[PBEsol+DMFT] GaCoFeV (F4̄3m, No. 216), under uniaxial strain of +1.6% in the [001] direction: electronic specific heat coefficient = 25.276 mJ/(mol K²)
[PBEsol+DMFT] nickel disilicide (NiSi2) (Pnnm, No. 58), using the PtSi₂ cell parameters: electronic specific heat coefficient = 3.006 mJ/(mol K²)
[PBEsol+DMFT] GaFe₃Mg₂ (R3̄m, No. 166): electronic specific heat coefficient = 98.88 mJ/(mol K²)
[PBEsol+DMFT] Ga₃AlRu₄Mn₄Nb₄ (P4̄3m, No. 215): electronic specific heat coefficient = 98.78 mJ/(mol K²)